| Formula | Space group | Case | Method | Remark | Result | observed |
|---|---|---|---|---|---|---|
| CsC2N2Br | R-3m | - | HSE | doubtful | hole mass (harmonic mean over directions) 4.857 m_e | - |
| KAlSe2 | I4/mcm | - | revTPSS | doubtful | hole mass (harmonic mean over directions) 0.802 m_e | - |
| C2H12Ga2N2 | P21/c | at 4 GPa | r2SCAN+rVV10 | doubtful | hole mass (harmonic mean over directions) 1.720 m_e | - |
| NaCaPbNbO6 | F-43m | cell parameters taken from NaSrPbNbO6 | r²SCAN | doubtful | hole mass (harmonic mean over directions) 1.496 m_e | - |
| Ba4FeCoO6 | C2/m | - | HISS | doubtful | hole mass (harmonic mean over directions) 1.080 m_e | - |
| Be2SeTe | I-42d | - | PBEsol+D3(BJ) | - | hole mass (harmonic mean over directions) 0.399 m_e | - |
| CH3F | P2_1/c | - | HISS+SOC | doubtful | hole mass (harmonic mean over directions) 2.620 m_e | - |
| Na2Li2SeTe | P4mm | - | GGA-PBEsol | doubtful: two programs disagree under PBEsol | hole mass (harmonic mean over directions) 0.662 m_e | - |
| C5H8N4O4 | Cc | pressure: 4 GPa | rVV10 | - | hole mass (harmonic mean over directions) 2.448 m_e | - |
| LaSiTe3 | P-31m | - | GGA-PBEsol | doubtful | hole mass (harmonic mean over directions) 0.846 m_e | - |
| CsAlTe2 | Immm | - | r²SCAN | - | hole mass (harmonic mean over directions) 0.814 m_e | - |
| Cd2ZnSeTe2 | I-4m2 | - | DFT-LDA | - | hole mass (harmonic mean over directions) 0.137 m_e; shear modulus (Hill average) 18.73 GPa; Young's modulus (Hill average) 50.15 GPa; elastic constant C11 82.16 GPa; elastic constant C12 29.27 GPa | - |
| Rb2CdF4 | I4/mmm | - | r2SCAN+D3(BJ)-ATM | - | hole mass (harmonic mean over directions) 0.992 m_e | - |
| C7H10Se5 | P1 | - | r2SCAN+rVV10 | doubtful | hole mass (harmonic mean over directions) 2.054 m_e | - |
| ordered RbTa0.5Nb0.5O3 | Amm2 | - | r²SCAN | doubtful | hole mass (harmonic mean over directions) 1.487 m_e | - |
| Hf3ZrO8 | I-42m | - | LAK | doubtful | hole mass (harmonic mean over directions) 1.302 m_e | - |
| scheelite-type PbWO4 | I4_1/a | uniaxial [001] strain of -0.5% | r²SCAN | - | hole mass (harmonic mean over directions) 1.410 m_e; energy relative to the unstrained cell 0.121 meV/atom; uniaxial stress, positive in tension -0.344 GPa | - |
| Mg3MnO4 | Cmmm | - | r2SCAN+rVV10 | doubtful | hole mass (harmonic mean over directions) 2.834 m_e | - |
| NaInSnTe4 | I-4 | - | GGA-PBEsol | doubtful | hole mass (harmonic mean over directions) 0.346 m_e | - |
| ordered KGeBr2I0.5Cl0.5 | Pm | - | HSE | doubtful | hole mass (harmonic mean over directions) 1.128 m_e | - |
| LiCN | Pnma | - | DFT-LDA | doubtful | hole mass (harmonic mean over directions) 8.117 m_e | - |
| InSe | C2/m | -1.5% biaxial strain parallel to (100), zero out-of-plane strain | r2SCAN+D3(BJ) | doubtful: it relaxed to a cell whose proportions differ from the given one's by over 8% | hole mass (harmonic mean over directions) 0.298 m_e; energy relative to the unstrained cell 3.111 meV/atom; mean in-plane stress, positive in tension -1.276 GPa | unstrained InSe (γ, R3m): hole mass 0.73 m_e (in the basal plane, photoluminescence) |
| Ga3AuO6 | P-1 | cell parameters taken from Sc3AuO6 | GGA-PBEsol | doubtful | hole mass (harmonic mean over directions) 2.371 m_e | - |
| YInGaAlP4 | Pm | - | optPBE-vdW | - | hole mass (harmonic mean over directions) 0.860 m_e | - |
| Rb2Sc2F4Br3Cl | I4mm | - | GGA-PBEsol | - | hole mass (harmonic mean over directions) 1.430 m_e; shear modulus (Hill average) 22.49 GPa; Young's modulus (Hill average) 57.29 GPa; highest zone-centre vibration of the computed cell 554.2 cm⁻¹; energy of mixing from RbScF2Cl2 and RbScF2Br2 in the P4/mmm structure 2.002 meV/atom; Poisson's ratio (Hill average) 0.274 | - |
| Sr2MnPbTe4 | P2/m | - | optPBE-vdW | - | hole mass (harmonic mean over directions) 0.385 m_e; largest spin moment on one atom 4.339 μB | - |
| ZnSnPAs | R3m | - | r2SCAN+D3(BJ)-ATM | doubtful: the gap is so narrow that the bands may be inverted | hole mass (harmonic mean over directions) 0.128 m_e | - |
| LiAcFeH6 | P3m1 | [0001] axis strained by -1.5%, remaining dimensions unchanged | GGA-PBEsol | doubtful | hole mass (harmonic mean over directions) 6.165 m_e | - |
| Be4FeSi | F-43m | - | AM05 | - | hole mass (harmonic mean over directions) 1.588 m_e; shear modulus (Hill average) 170.7 GPa; Young's modulus (Hill average) 390.8 GPa; elastic constant C11 440.6 GPa; elastic constant C12 54.61 GPa | - |
| Rb2PbZnF6 | Fm-3m | - | BLYP | - | hole mass (harmonic mean over directions) 0.940 m_e | - |
| H6O2ICl | R3m | - | PBEsol+D3(BJ) | - | hole mass (harmonic mean over directions) 1.493 m_e; shear modulus (Hill average) 6.61 GPa; Young's modulus (Hill average) 16.76 GPa; elastic constant C11 34.06 GPa; elastic constant C12 15.07 GPa; elastic constant C13 8.15 GPa | - |
| RbNa2BiBr6 | R3 | - | r2SCAN+D3(BJ)-ATM | - | hole mass (harmonic mean over directions) 2.684 m_e | - |